Computed values

We ran r2SCAN on EuGe(PO4)2 (C2/m, no. 12) and found that its conduction-band density-of-states effective mass is 0.38 m0, its effective DOS N_c (T = 300 K) is 5.8e+18 cm^-3, its separation between the lowest conduction band and the next one of the same spin is 1.54 eV, its energy distance to the bottom of the conduction band of opposite spin is 0.11 eV, its hole DOS effective mass is 38 m0 and its hole effective density of states (Nv) at 300 K is 6e+21 cm^-3.

When K2PbCdO4 (P2/m, no. 10) is calculated with r2SCAN, the conduction-band density-of-states effective mass is 0.38 m0, the effective DOS N_c (T = 300 K) is 5.9e+18 cm^-3, the energy distance from the lowest conduction band to the next is 3.78 eV, the hole effective mass m_p* is 2.1 m0, the hole DOS effective mass is 2.8 m0 and the hole effective density of states (Nv) at 300 K is 1.2e+20 cm^-3.

When Tl3PmEr2Se6 (C2/m) is calculated with r²SCAN+rVV10, the conduction-band density-of-states effective mass is 3.5 m0, the effective DOS N_c (T = 300 K) is 1.6e+20 cm^-3, the energy distance from the lowest conduction band to the next is 0.03 eV, the hole effective mass m_p* is 0.28 m0, the hole DOS effective mass is 0.30 m0 and the hole effective density of states (Nv) at 300 K is 4.2e+18 cm^-3.

We ran r2SCAN on La2CuPtO6 (C2/m, no. 12) and found that its conduction-band density-of-states effective mass is 11 m0, its effective DOS N_c (T = 300 K) is 9.4e+20 cm^-3, its separation between the lowest conduction band and the next one of the same spin is 1.32 eV, its hole effective mass m_p* is 4.8 m0, its hole DOS effective mass is 8.0 m0 and its hole effective density of states (Nv) at 300 K is 5.7e+20 cm^-3.

We ran r²SCAN+U on FeHfTaO6 (P4_2nm, no. 102) and found that its conduction-band density-of-states effective mass is 10 m0, its effective DOS N_c (T = 300 K) is 8e+20 cm^-3, its separation between the lowest conduction band and the next one of the same spin is 0.00 eV, its hole effective mass m_p* is 2.1 m0, its hole DOS effective mass is 2.1 m0 and its hole effective density of states (Nv) at 300 K is 7.5e+19 cm^-3.

We ran r2SCAN on Ga4Al2O9 (P-3c1, no. 165) and found that its conduction-band density-of-states effective mass is 0.31 m0, its effective DOS N_c (T = 300 K) is 4.4e+18 cm^-3, its energy distance from the lowest conduction band to the next is 1.15 eV, its hole effective mass m_p* is 2.3 m0, its hole DOS effective mass is 7.1 m0 and its hole effective density of states (Nv) at 300 K is 4.7e+20 cm^-3.

When double perovskite LiLa2NbO6 is calculated with r2SCAN, the conduction-band density-of-states effective mass is 2.8 m0, the effective DOS N_c (T = 300 K) is 1.2e+20 cm^-3, the energy distance from the lowest conduction band to the next is 0.14 eV, the hole effective mass m_p* is 4.3 m0, the hole DOS effective mass is 12 m0 and the hole effective density of states (Nv) at 300 K is 9.9e+20 cm^-3.

We ran r²SCAN+rVV10 on SrGdAgTe3 (Cmcm) and found that its conduction-band density-of-states effective mass is 0.90 m0, its effective DOS N_c (T = 300 K) is 2.2e+19 cm^-3, its separation between the lowest conduction band and the next one of the same spin is 0.10 eV, its hole effective mass m_p* is 0.63 m0, its hole DOS effective mass is 0.94 m0 and its hole effective density of states (Nv) at 300 K is 2.3e+19 cm^-3.

When C8H7N3OS (P21/c) is calculated with r²SCAN+rVV10, the conduction-band density-of-states effective mass is 2.1 m0, the effective DOS N_c (T = 300 K) is 7.6e+19 cm^-3, the energy distance from the lowest conduction band to the next is 0.00 eV, the hole effective mass m_p* is 4.6 m0, the hole DOS effective mass is 5.9 m0 and the hole effective density of states (Nv) at 300 K is 3.6e+20 cm^-3.

When BaNiUSe3 (Cmcm, no. 63) is calculated with r²SCAN+rVV10, the conduction-band density-of-states effective mass is 3.9 m0, the effective DOS N_c (T = 300 K) is 2e+20 cm^-3, the separation between the lowest conduction band and the next one of the same spin is 0.00 eV, the energy distance to the bottom of the conduction band of opposite spin is 0.32 eV, the hole effective mass m_p* is 1.8 m0 and the hole DOS effective mass is 1.7 m0.

When ordered Sr0.5Ca0.5Ga2O4 (Imm2, no. 44) is calculated with r2SCAN, the conduction-band density-of-states effective mass is 0.37 m0, the effective DOS N_c (T = 300 K) is 5.6e+18 cm^-3, the energy distance from the lowest conduction band to the next is 3.44 eV, the hole effective mass m_p* is 4.8 m0, the hole DOS effective mass is 7.9 m0 and the hole effective density of states (Nv) at 300 K is 5.5e+20 cm^-3.

When Cs2HgWCl6 (R-3m, no. 166) is calculated with r²SCAN+U+rVV10, the conduction-band density-of-states effective mass is 11 m0, the effective DOS N_c (T = 300 K) is 9.7e+20 cm^-3, the separation between the lowest conduction band and the next one of the same spin is 0.91 eV, the hole effective mass m_p* is 0.84 m0, the hole DOS effective mass is 0.87 m0 and the hole effective density of states (Nv) at 300 K is 2e+19 cm^-3.

We ran r²SCAN+U on Ca2CoScO6 (P2_1/c, no. 14) and found that its conduction-band density-of-states effective mass is 2.1 m0, its effective DOS N_c (T = 300 K) is 7.4e+19 cm^-3, its separation between the lowest conduction band and the next one of the same spin is 0.02 eV, its hole effective mass m_p* is 8.5 m0, its hole DOS effective mass is 14 m0 and its hole effective density of states (Nv) at 300 K is 1.3e+21 cm^-3.

We ran r²SCAN+U on Cs2TlFeF6 (Fm-3m, no. 225) and found that its conduction-band density-of-states effective mass is 45 m0, its effective DOS N_c (T = 300 K) is 7.7e+21 cm^-3, its separation between the lowest conduction band and the next one of the same spin is 0.00 eV, its hole effective mass m_p* is 1.2 m0, its hole DOS effective mass is 2.4 m0 and its hole effective density of states (Nv) at 300 K is 9.2e+19 cm^-3.

We ran r²SCAN+U on Na2MgCo3O8 (C2/m, no. 12) and found that its conduction-band density-of-states effective mass is 1.0 m0, its effective DOS N_c (T = 300 K) is 2.7e+19 cm^-3, its separation between the lowest conduction band and the next one of the same spin is 0.28 eV, its energy distance to the bottom of the conduction band of opposite spin is 0.13 eV, its hole effective mass m_p* is 5.6 m0 and its hole DOS effective mass is 6.1 m0.

We ran r²SCAN+rVV10 on FrPbBiCl6 (P312, no. 149) and found that its conduction-band density-of-states effective mass is 0.84 m0, its effective DOS N_c (T = 300 K) is 1.9e+19 cm^-3, its energy distance from the lowest conduction band to the next is 0.59 eV, its hole effective mass m_p* is 23 m0, its hole DOS effective mass is 19 m0 and its hole effective density of states (Nv) at 300 K is 2.1e+21 cm^-3.

We ran r²SCAN+rVV10 on Bi2SnS4 (Pnma, no. 62) and found that its conduction-band density-of-states effective mass is 0.43 m0, its effective DOS N_c (T = 300 K) is 7.1e+18 cm^-3, its energy distance from the lowest conduction band to the next is 0.00 eV, its hole effective mass m_p* is 0.55 m0, its hole DOS effective mass is 1.3 m0 and its hole effective density of states (Nv) at 300 K is 3.7e+19 cm^-3.

We ran r2SCAN on NaCuO (I4/mmm) and found that its conduction-band density-of-states effective mass is 0.94 m0, its effective DOS N_c (T = 300 K) is 2.3e+19 cm^-3, its energy distance from the lowest conduction band to the next is 1.12 eV, its hole effective mass m_p* is 6.5 m0, its hole DOS effective mass is 7.0 m0 and its hole effective density of states (Nv) at 300 K is 4.6e+20 cm^-3.

When Nd3MnAlS7 (P6_3, no. 173) is calculated with r2SCAN, the conduction-band density-of-states effective mass is 4.3 m0, the effective DOS N_c (T = 300 K) is 2.2e+20 cm^-3, the separation between the lowest conduction band and the next one of the same spin is 0.00 eV, the hole effective mass m_p* is 2.6 m0, the hole DOS effective mass is 4.3 m0 and the hole effective density of states (Nv) at 300 K is 2.2e+20 cm^-3.

We ran r²SCAN+rVV10 on NaCuCl3 (P-1, no. 2) and found that its conduction-band density-of-states effective mass is 24 m0, its effective DOS N_c (T = 300 K) is 3e+21 cm^-3, its separation between the lowest conduction band and the next one of the same spin is 0.06 eV, its hole effective mass m_p* is 6.9 m0, its hole DOS effective mass is 13 m0 and its hole effective density of states (Nv) at 300 K is 1.1e+21 cm^-3.

We ran r2SCAN on K2Tl2MnO6 (C2/m) and found that its conduction-band density-of-states effective mass is 0.57 m0, its effective DOS N_c (T = 300 K) is 1.1e+19 cm^-3, its separation between the lowest conduction band and the next one of the same spin is 0.70 eV, its hole effective mass m_p* is 4.9 m0, its hole DOS effective mass is 5.5 m0 and its hole effective density of states (Nv) at 300 K is 3.3e+20 cm^-3.

When MnInCrS4 (Imma) is calculated with r2SCAN, the conduction-band density-of-states effective mass is 1.2 m0, the effective DOS N_c (T = 300 K) is 3.5e+19 cm^-3, the separation between the lowest conduction band and the next one of the same spin is 0.00 eV, the hole effective mass m_p* is 0.91 m0, the hole DOS effective mass is 1.6 m0 and the hole effective density of states (Nv) at 300 K is 5.2e+19 cm^-3.

When Na6CdI8 (Fm-3m) is calculated with r²SCAN+rVV10, the conduction-band density-of-states effective mass is 0.44 m0, the effective DOS N_c (T = 300 K) is 7.4e+18 cm^-3, the energy distance from the lowest conduction band to the next is 1.71 eV, the hole effective mass m_p* is 3.6 m0, the hole DOS effective mass is 10 m0 and the hole effective density of states (Nv) at 300 K is 7.9e+20 cm^-3.

We ran r²SCAN+rVV10 on Cs2Mg2SnTe4 (C2/m) and found that its conduction-band density-of-states effective mass is 1.2 m0, its effective DOS N_c (T = 300 K) is 3.4e+19 cm^-3, its energy distance from the lowest conduction band to the next is 0.60 eV, its hole effective mass m_p* is 0.83 m0, its hole DOS effective mass is 1.8 m0 and its hole effective density of states (Nv) at 300 K is 5.9e+19 cm^-3.